Calculated properties

- Cu2PdMoTe4 (#111): DFT (r2SCAN) unit-cell volume (8 atoms) 210.0 Å³, volume per atom 26.25 Å³
- 1T-GeI2: r2SCAN+D4 cell volume (Z = 1) 108.7 Å³
- SrPb5S6 (#12): optPBE-vdW cell volume (24 atoms) 661.2 Å³
- pyrochlore Y2Hf2O7: WC unit cell volume (Z = 8) 1128 Å³, volume per atom 12.81 Å³